Calculated properties

## rhombohedral Zr<sub>4</sub>Au<sub>3</sub>Al<sub>9</sub> (R32)
r2SCAN results
unit cell volume (hexagonal axes): 831.8 Å³
number of formula units Z: 3

## triclinic Si<sub>2</sub>N<sub>2</sub>H<sub>3</sub>Cl<sub>13</sub> (P1)
r²SCAN+rVV10 results
unit cell volume (Z = 1): 468.8 Å³

## Cs3CaCd2F9 (P-3m1)
r2SCAN results
unit cell volume (Z = 1): 271.5 Å³

## monoclinic Al<sub>2</sub>Cu (P2<sub>1</sub>/m)
EAM (force field) results
unit cell volume: 82.10 Å³
number of formula units Z: 2

## SrI2 (R-3m)
r²SCAN+rVV10 results
unit cell volume (hexagonal axes): 820.8 Å³
number of atoms in the cell: 18
volume per atom: 45.60 Å³

## triclinic Na<sub>3</sub>B<sub>7</sub>O<sub>12</sub> (P-1)
r2SCAN results
unit cell volume (Z = 2): 466.0 Å³

## hexagonal YI<sub>3</sub> (yttrium(III) iodide) (P6<sub>3</sub>/m)
PBEsol+U results
unit cell volume (Z = 2): 324.9 Å³

## LaOs2Si2 (I4/mmm)
LDA results
unit cell volume (10 atoms): 171.8 Å³
volume per atom: 17.18 Å³